Computed values

Formula & Symmetry & System & Method & Work function Φ [eV] \\
\hline
SrSc4Zn5 & P4/mmm & (101) surface, 10.0 Å film & DFT (r2SCAN) & 3.39 \\
Al3RhY10 & #194 & (10-11) face, terminated by Y over Y and 2 Al & DFT (r2SCAN) & 3.02 \\